{"compound": "amorphous Zr0.7Tb0.3O1.13N0.48 on GaN", "method": "DFT-r2SCAN", "remark": "a learned potential made the glass", "mass density of the insulator [g/cm3]": 6.150, "optical dielectric constant of the insulator": 5.237}
{"compound": "4H-SiC channel with an a-Si0.6Al0.4O1.1N0.47 dielectric", "method": "DFT-r2SCAN", "remark": "a learned potential made the glass", "mass density of the insulator [g/cm3]": 2.559, "optical dielectric constant of the insulator": 2.725}
{"compound": "SiGe channel with an a-Ga0.9Si0.1O1.55 dielectric", "method": "DFT-r2SCAN", "remark": "a learned potential made the glass; this method failed its lab check", "mass density of the insulator [g/cm3]": 4.501, "optical dielectric constant of the insulator": 3.117}
{"compound": "amorphous Be0.9Y0.1O1.05 on 4H-SiC", "method": "DFT-r2SCAN", "remark": "a learned potential made the glass", "mass density of the insulator [g/cm3]": 2.78, "optical dielectric constant of the insulator": 2.77}
{"compound": "GaN channel with an a-Si0.7Ca0.3O1.03N0.44 dielectric", "method": "DFT-r2SCAN", "remark": "a learned potential made the glass", "mass density of the insulator [g/cm3]": 2.612, "optical dielectric constant of the insulator": 2.790}
{"compound": "4H-SiC channel with an a-B0.8Si0.2O1.6 dielectric", "method": "DFT-r2SCAN", "remark": "a learned potential made the glass", "mass density of the insulator [g/cm3]": 1.681, "optical dielectric constant of the insulator": 1.969}